{"formula": "Mg2Pd3Au4", "sg": "C2/m, #12", "xc": "r2SCAN meta-GGA", "interband ε2 (0.5 eV)": 78, "interband ε2 (0.75 eV)": 39, "interband ε2 (1 eV)": 22, "interband ε2 (1.25 eV)": 13, "interband ε2 (1.5 eV)": 13, "interband ε2 (2 eV)": 12}
{"formula": "lead hafnium oxide (PbHfO3)", "sg": "Pbam, #55", "case": "T = 300 K", "xc": "r2SCAN meta-GGA", "frequency below which heat is carried (50%) [cm-1]": 110, "frequency below which heat is carried (90%) [cm-1]": 318}
{"formula": "3R-tantalum carbosulfide", "xc": "r2SCAN with spin–orbit coupling", "remark": "The undoped crystal's own electrons and holes change the coefficient by 10 μV/K or more up to 10²¹ per cm³ at 300 K, up to 10²¹ at 600 K and up to 10²¹ at 900 K, and the second set's often at heavier doping and lower temperature too. Those values, of which some even have their sign reversed, hang on the overlap, and on giving electrons and holes the same relaxation time. r2SCAN can close a real gap", "undoped Seebeck coefficient (300 K) [μV/K]": -11, "undoped Seebeck coefficient (600 K) [μV/K]": -18, "undoped Seebeck coefficient (900 K) [μV/K]": -22}
{"formula": "Ba2NpS6", "sg": "P42/nmc, #137", "case": "237Np Mössbauer spectrum", "xc": "r2SCAN+rVV10", "isomer shift against NpAl2 (Np) [mm/s]": 1}
{"formula": "Nb3Ag", "sg": "P4/nmm, #129", "xc": "r2SCAN meta-GGA", "energy of formation [eV per atom]": 0.05}
{"formula": "wurtzite ZnO", "sg": "P63mc", "case": "S on O's site next to a vacancy of O", "xc": "HSE06 hybrid DFT", "metastable transition level above valence band (+2/+1) [eV]": 1.90, "metastable transition level below conduction band (+2/+1) [eV]": 0.63, "metastable transition level above valence band (+1/0) [eV]": 1.38, "metastable transition level below conduction band (+1/0) [eV]": 1.15}
{"formula": "a-Zr10.7Ta8.5Nb8.2Ge3.1O69.5", "xc": "r2SCAN+rVV10", "remark": "a learned potential made the glass", "harmonic heat capacity (100 K) [J/(g K)]": 0.164, "harmonic heat capacity (150 K) [J/(g K)]": 0.249, "harmonic heat capacity (200 K) [J/(g K)]": 0.314, "harmonic heat capacity (250 K) [J/(g K)]": 0.363, "harmonic heat capacity (300 K) [J/(g K)]": 0.399, "harmonic heat capacity (400 K) [J/(g K)]": 0.447}
{"formula": "LaCu2GeP", "sg": "P4/nmm", "xc": "r2SCAN meta-GGA", "resistivity times mean free path along worst axis [×10⁻¹⁶ Ω m²]": 210}
{"formula": "Cs3Au2Br", "sg": "Immm, #71", "xc": "r2SCANh", "volume [Å³ per atom]": 48.7}
{"formula": "Cs3Ag(PO4)2", "sg": "C2/m, #12", "xc": "r2SCAN meta-GGA", "energy above hull [meV/atom]": 0.0, "cohesive energy [eV/atom]": 4.48, "density [g/cm³]": 4.18}
{"formula": "Ag2CdSiS4(230) surface", "sg": "Pc, #7", "xc": "r2SCAN meta-GGA", "remark": "perhaps lowered by a distortion", "surface energy [J/m²]": 0.32}
{"formula": "Re4TcC3", "sg": "Cmcm, #63", "xc": "r2SCAN meta-GGA", "density [g/cm³]": 16.34, "energy above competing phases [meV/atom]": 154, "cohesive energy [eV/atom]": 7.34, "states at Fermi level [per eV per atom]": 0.34}
{"formula": "MoGe2O6(001) surface", "sg": "C2/c, #15", "case": "5.3 Å thin film", "xc": "HSE06 hybrid DFT", "calculated band gap [eV]": 2.93}
{"formula": "Mn5B3", "sg": "I4/mcm", "case": "double counting: fixed, kelvin: 600", "xc": "r2SCAN+DMFT at 600 K with a fixed double counting, paramagnetic", "paramagnet's gap by DMFT [eV]": 0.0}
{"formula": "Sr2Pt5Ge4", "sg": "Fmmm, #69", "xc": "r2SCAN meta-GGA", "quadrupole coupling size (Ge) [MHz]": 40.4, "highest NQR line (Ge) [MHz]": 6.58}
{"formula": "WSTe", "case": "two-dimensional crystal, bilayer, 0° twist, S atop Te", "xc": "DFT-LDA", "remark": "doubtful", "ionization potential [eV]": 3.35}